Hg3Ga2S2Br4 in No. 2 by r2SCAN+rVV10 -> cell volume (11 atoms) 304.7 Å³
CsMg4PAs2 in No. 123 by DFT-PBEsol -> cell volume (8 atoms) 205.3 Å³
Be3ZnS3Te in No. 160 by r2SCAN+rVV10 -> cell volume (hexagonal axes) 419.2 Å³, number of formula units Z 3
rock-salt SnSe in Fm-3m by WC -> cell volume (Z = 4) 216.6 Å³, volume per atom 27.08 Å³
CuAuCdGeS3Te in No. 1 by r2SCAN+D3(BJ) -> cell volume (8 atoms) 181.1 Å³
Ba5Ag3 in No. 140 by DFT-r2SCAN -> cell volume 1323 Å³, number of atoms in the cell 32
Ni4TaNb4Sb3O24 in No. 1 by r2SCAN+U -> cell volume (36 atoms) 406.8 Å³, volume per atom 11.30 Å³
TaNbP2 in No. 8 by PET-OMAD-S (machine-learned potential) -> cell volume 248.2 Å³, number of atoms in the cell 16, volume per atom 15.51 Å³
Mn3Ru3BAs2 in No. 174 by DFT-r2SCAN -> cell volume 122.6 Å³, number of atoms in the cell 9, volume per atom 13.62 Å³
HgVAl4Se8 in No. 216 by DFT-PBEsol -> cell volume 1238 Å³, number of formula units Z 4
orthorhombic Cs2MoO4 by DFT-HSE06 -> cell volume 674.2 Å³, number of formula units Z 4
SnSi3 in No. 42 by PET-OMAD-S (machine-learned potential) -> cell volume 391.8 Å³, number of formula units Z 4